First-principles data

| Crystal | Symmetry | Method | Result |
|---|---|---|---|
| CaPd2Cu3 | P6/mmm | r2SCAN | energy above the hull (EAH) 9 meV/atom; cohesion energy 4.01 eV atom⁻¹; N(EF) 0.30 per eV per atom; bare linear specific-heat coefficient γb 4.20 mJ/(mol K²); ρ 7.72 g/cm³ |
| MnCuAu6 | C2/m | r2SCAN | energy above the hull (EAH) 21 meV/atom; cohesion energy 3.58 eV atom⁻¹; N(EF) 0.32 per eV per atom; bare linear specific-heat coefficient γb 6.00 mJ/(mol K²); ρ 16.31 g/cm³; DFT+SOC formation energy -0.132 eV atom⁻¹ |
| La2CoGa4Sn2 | I4/mmm | r2SCAN | energy above the hull (EAH) 113 meV/atom; cohesion energy 3.88 eV atom⁻¹; N(EF) 0.39 per eV per atom; bare linear specific-heat coefficient γb 8.28 mJ/(mol K²); ρ 7.31 g/cm³; DFT+SOC formation energy -0.497 eV atom⁻¹ |
| SrTiAsO | P63mc | r2SCAN | energy above the hull (EAH) 110 meV/atom; cohesion energy 5.10 eV atom⁻¹; N(EF) 0.19 per eV per atom; bare linear specific-heat coefficient γb 1.84 mJ/(mol K²); ρ 4.37 g/cm³ |
| CrFeCoSi | F-43m | r2SCAN | energy above the hull (EAH) 138 meV/atom; cohesion energy 4.56 eV atom⁻¹; N(EF) 0.47 per eV per atom; bare linear specific-heat coefficient γb 4.44 mJ/(mol K²); ρ 7.50 g/cm³ |
| Bi2Nb3S6 | P6_3/mcm | r2SCAN | energy above the hull (EAH) 0.0 meV/atom; cohesion energy 4.84 eV atom⁻¹; N(EF) 0.34 per eV per atom; bare linear specific-heat coefficient γb 8.8 mJ/(mol K²); ρ 5.87 g/cm³; DFT+SOC formation energy -1.062 eV atom⁻¹ |
| LaCu2P2 | I4/mmm | r2SCAN | energy above the hull (EAH) 0.0 meV/atom; cohesion energy 4.53 eV atom⁻¹; N(EF) 0.30 per eV per atom; bare linear specific-heat coefficient γb 3.55 mJ/(mol K²); ρ 6.38 g/cm³ |
| Ta3Sn | P4/mmm | r2SCAN | energy above the hull (EAH) 59 meV/atom; cohesion energy 6.81 eV atom⁻¹; N(EF) 0.90 per eV per atom; bare linear specific-heat coefficient γb 8.44 mJ/(mol K²); ρ 14.82 g/cm³; DFT+SOC formation energy -0.040 eV atom⁻¹ |